Calculated properties

Compound; Symmetry; Case; Method; Result
Sc4Sn2CN; P-3m1; -; r2SCAN; "2p orbital population per C atom (occupied states) 3.5; mean energy of the filled carbon 2p states measured from the Fermi level -2.22 eV; 2p orbital population per N atom (occupied states) 4.2; mean energy of the filled nitrogen 2p states measured from the Fermi level -4.22 eV"
orthorhombic Zr₂CdIn; Cmmm; -; r2SCAN; "N_4d(EF) of Zr in states/(eV·Zr atom) 1.14; N_4d(EF) of Cd in states/(eV·Cd atom) 0.017; N_5s(EF) of In in states/(eV·In atom) 0.009; N_5p(EF) of In in states/(eV·In atom) 0.21"
tetragonal Zr₂WIn; P4/mmm; -; HSE06; average volume per atom 20.4 Å^3/atom
CaSnSeS; Pmm2; electrons; HSE06+SOC; "(S²σ/τ)_max at T = 300 K subject to abs(S) ≥ 100 μV/K 1.7 ×10¹⁰ W/(m K² s); (S²σ/τ)_max at T = 600 K subject to abs(S) ≥ 100 μV/K 11 ×10¹⁰ W/(m K² s); (S²σ/τ)_max at T = 900 K subject to abs(S) ≥ 100 μV/K 31 ×10¹⁰ W/(m K² s)"
tetragonal Au₂In₃Al; P-4m2; -; r2SCAN; "mean Bader atomic volume of gold 28.9 Å^3; mean Bader atomic volume of indium 21.3 Å^3; mean Bader atomic volume of aluminum 11.5 Å^3"
Fr2LiSbAt6; Fm-3m; -; r2SCAN+rVV10; "Vzz at the Fr nucleus 0.00 ×10²¹ V/m²; Vzz at the Li nucleus 0.00 ×10²¹ V/m²; Vzz at the Sb nucleus 0.00 ×10²¹ V/m²; Vzz at the At nucleus 98.5 ×10²¹ V/m²; (Vxx − Vyy)/Vzz at the At site 0.00"
Pd4ZnAl; Pnma; -; r2SCAN; "Vzz at the Zn nucleus 3.59 ×10²¹ V/m²; (Vxx − Vyy)/Vzz at the Zn site 0.36; magnitude of CQ(Zn) 10.6 MHz; highest Zn NQR frequency 3.10 MHz; Vzz at the Al nucleus 1.26 ×10²¹ V/m²; (Vxx − Vyy)/Vzz at the Al site 0.55"
monoclinic BaGa₂UBr₈; P2/m; -; r2SCAN+U; magnetic moment per atom 0.17 μB/atom